First-principles data

| Formula | Symmetry | Method | Result |
|---|---|---|---|
| Fe2RhPt8 | C2/m, no. 12 | r²SCAN | 3d-projected local density of states at the Fermi level per eV per iron atom 0.62; 4d-projected local density of states at the Fermi level per eV per rhodium atom 1.40; 5d-projected local density of states at the Fermi level per eV per platinum atom 0.75 |
| La3Zn4Al2 | C2/m, no. 12 | r²SCAN | 5d-projected local density of states at the Fermi level per eV per lanthanum atom 1.04; 4f-projected local density of states at the Fermi level per eV per lanthanum atom 0.078; 3d-projected local density of states at the Fermi level per eV per zinc atom 0.013; 3p-projected local density of states at the Fermi level per eV per aluminum atom 0.36 |
| TiCu4ZnAl2 | P4/mmm, no. 123 | r²SCAN | 3d-projected local density of states at the Fermi level per eV per titanium atom 1.60; 3d-projected local density of states at the Fermi level per eV per copper atom 0.10; 3d-projected local density of states at the Fermi level per eV per zinc atom 0.009; 3p-projected local density of states at the Fermi level per eV per aluminum atom 0.26 |
| Sr7Al4Si9 | Fmm2, no. 42 | r²SCAN | 4d-projected local density of states at the Fermi level per eV per strontium atom 0.44; 3p-projected local density of states at the Fermi level per eV per aluminum atom 0.18; 3p-projected local density of states at the Fermi level per eV per silicon atom 0.20 |
| EuRu2As2 | I4/mmm, no. 139 | r²SCAN | 5d-projected local density of states at the Fermi level per eV per europium atom 0.30; 4f-projected local density of states at the Fermi level per eV per europium atom 0.50; 4d-projected local density of states at the Fermi level per eV per ruthenium atom 0.43; 4s-projected local density of states at the Fermi level per eV per arsenic atom 0.038; 4p-projected local density of states at the Fermi level per eV per arsenic atom 0.18 |
| La3Co7C2 | R-3m, no. 166 | r²SCAN | 5d-projected local density of states at the Fermi level per eV per lanthanum atom 0.29; 4f-projected local density of states at the Fermi level per eV per lanthanum atom 0.039; 3d-projected local density of states at the Fermi level per eV per cobalt atom 0.36; 2p-projected local density of states at the Fermi level per eV per carbon atom 0.068 |
| Zr3Au4 | I4/mmm, no. 139 | r²SCAN | 4d-projected local density of states at the Fermi level per eV per zirconium atom 0.68; 5d-projected local density of states at the Fermi level per eV per gold atom 0.060 |
| Ti5Bi | P-62m, no. 189 | r²SCAN | 3d-projected local density of states at the Fermi level per eV per titanium atom 1.05; 6s-projected local density of states at the Fermi level per eV per bismuth atom 0.015; 6p-projected local density of states at the Fermi level per eV per bismuth atom 0.17 |
| BaRhIn4 | Pmma, no. 51 | r²SCAN | 5d-projected local density of states at the Fermi level per eV per barium atom 0.28; 4d-projected local density of states at the Fermi level per eV per rhodium atom 0.27; 5s-projected local density of states at the Fermi level per eV per indium atom 0.036; 5p-projected local density of states at the Fermi level per eV per indium atom 0.25 |
| MgIn5Ga2 | I4/mmm | r²SCAN | 5s-projected local density of states at the Fermi level per eV per indium atom 0.13; 5p-projected local density of states at the Fermi level per eV per indium atom 0.36; 4s-projected local density of states at the Fermi level per eV per gallium atom 0.11; 4p-projected local density of states at the Fermi level per eV per gallium atom 0.37 |
| La2EuSi2 | P4/mbm, no. 127 | r²SCAN | 5d-projected local density of states at the Fermi level per eV per lanthanum atom 0.80; 4f-projected local density of states at the Fermi level per eV per lanthanum atom 0.060; 5d-projected local density of states at the Fermi level per eV per europium atom 0.63; 4f-projected local density of states at the Fermi level per eV per europium atom 0.46; 3p-projected local density of states at the Fermi level per eV per silicon atom 0.17 |
| CaAu2Al | Pnma, no. 62 | r²SCAN | 3d-projected local density of states at the Fermi level per eV per calcium atom 0.30; 5d-projected local density of states at the Fermi level per eV per gold atom 0.056; 3p-projected local density of states at the Fermi level per eV per aluminum atom 0.45 |
| La2MgZn4Al3 | P-4m2, no. 115 | r²SCAN | 5d-projected local density of states at the Fermi level per eV per lanthanum atom 0.81; 4f-projected local density of states at the Fermi level per eV per lanthanum atom 0.072; 3d-projected local density of states at the Fermi level per eV per zinc atom 0.010; 3p-projected local density of states at the Fermi level per eV per aluminum atom 0.30 |
| Li4Cu3AcF12 | Im-3, no. 204 | r2SCAN+U | 3d-projected local density of states at the Fermi level per eV per copper atom 4.05; 6d-projected local density of states at the Fermi level per eV per actinium atom 0.062; 5f-projected local density of states at the Fermi level per eV per actinium atom 0.009; 2p-projected local density of states at the Fermi level per eV per fluorine atom 0.23 |
| Pd3Pt2Sb | Cmmm, no. 65 | r²SCAN | 4d-projected local density of states at the Fermi level per eV per palladium atom 0.55; 5d-projected local density of states at the Fermi level per eV per platinum atom 0.69; 5s-projected local density of states at the Fermi level per eV per antimony atom 0.13; 5p-projected local density of states at the Fermi level per eV per antimony atom 0.25 |
| HfTiMnRu | F-43m, no. 216 | r²SCAN | 5d-projected local density of states at the Fermi level per eV per hafnium atom 0.30; 3d-projected local density of states at the Fermi level per eV per titanium atom 0.42; 3d-projected local density of states at the Fermi level per eV per manganese atom 1.37; 4d-projected local density of states at the Fermi level per eV per ruthenium atom 0.29 |